First-principles data

DFT (LDA) predicts that Sb substituting for Te in YAsTe [Pnma] (1 in 8) (remark: doubtful) has a substitution energy of 1.34 eV.
hybrid DFT (HSE06) gives a Co_Ru center in NbRu₂Al [Fm-3m, #225] (1 in every 16 substituted) a substitution energy of 2.09 eV.
rev-vdW-DF2 gives a Ca_Sr center in Sr₂Pd₃ [C2/c, #15] (1 in every 12 substituted) (remark: doubtful: it includes the strain energy of another functional's geometry) a substitution energy of -0.09 eV.
DFT (r2SCAN) gives a Ga_Zn center in Ba₄Mg₃Zn [P4/mmm, #123] (1 in every 4 substituted) a substitution energy of -0.49 eV.
SCAN gives Ir substituting for S in GaS [R-3m] (1 in 14) (remark: doubtful: it includes the strain energy of another functional's geometry) a substitution energy of 4.04 eV.
PET-MAD-S 1.6 (machine-learned potential) gives an Ag_Si center in stannite Cu₂ZnSiTe₄ [I-42m, #121] (1 in every 5 substituted) a substitution energy of 0.55 eV.
PET-MAD-S 1.6 (machine-learned potential) predicts that a Cu_Zn center in SrMgZn [P-6m2, #187] (1 in every 12 substituted) has a substitution energy of 0.37 eV.
DFT (LDA) gives a Sb_Te center (next to 2 Cd and 2 Hg) in Cd₃HgSe₂Te₂ [Cm, #8] (1 in every 8 substituted) (remark: doubtful: it includes the strain energy of another functional's geometry) a substitution energy of 1.13 eV.
r2SCAN+rVV10 gives a Pb_Ti center in LiNbO3-type ZnTiO₃ (1 in every 8 substituted) a substitution energy of 7.49 eV.
PET-OMat-S+D3(BJ) (machine-learned potential) gives a Pt_Mg center in zinc-blende MgSe (1 in every 27 substituted) a substitution energy of 4.32 eV.
DFT (r2SCAN) gives a Ge_Si center (site 1 of 3) in Zr₂Co₃Si₅ [C2/c, #15] (1 in every 20 substituted) a substitution energy of 0.72 eV.
r2SCAN+rVV10 gives Ga substituting for Zn (site 2 of 2) in MgRh4Zn2Ge [P4/mmm] (1 in 8) a substitution energy of -0.76 eV.
hybrid DFT (HSE06) gives a Sb_P center in In₄NPAs₂ [Pm, #6] (1 in every 4 substituted) a substitution energy of 0.88 eV.
optB86b-vdW gives a Te_Se center (3-fold site) in Bi₁₀Se₃ [R-3m, #166] (1 in every 12 substituted) (remark: doubtful: it includes the strain energy of another functional's geometry) a substitution energy of 0.26 eV.
hybrid DFT (HSE06) predicts that a Re_Si center (site 1 of 2) in alpha-Si₃N₄ (1 in every 12 substituted) (remark: doubtful) has a substitution energy of 5.63 eV.
BEEF-vdW gives a Cs_Ba center in cubic perovskite BaFeO₃ (1 in every 8 substituted) (remark: doubtful: it includes the strain energy of another functional's geometry) a substitution energy of 5.66 eV.